Computed values

Compound, Symmetry, Method, Result
calcium palladium copper germanide Ca₂Pd₂CuGe₃, Pm, HSE, cell volume (8 atoms) 157.5 Å³
Ag₄Hg₂SiGeS₈, Pm, GGA-PBEsol, cell volume 353.5 Å³; number of formula units Z 1